[hybrid DFT (HSE06)] Na7BiSn2O10 (C2): calculated E_g (direct) = 2.17 eV, calculated band gap including spin-orbit coupling = 2.10 eV
[r²SCAN0] yttrium scandium aluminum garnet (Y3Sc2Al3O12) (Ia-3d), structure relaxed at the r²SCAN level: calculated E_g (direct) = 7.23 eV [measured: band gap 6.0 eV (garnet, 298 K)]
[r²SCAN+rVV10] CsPuHCl6 (P1): calculated E_g (direct) = 1.23 eV, calculated band gap including spin-orbit coupling = 1.18 eV
[DFT (r2SCAN)] ThCN (C2/m), without spin polarization: calculated E_g (direct) = 2.17 eV